Computed values

Calculations on SrZn3 in Cmcm with DFT-r2SCAN yield a ρ × λ (worst axis) of 24.4 ×10⁻¹⁶ Ω m².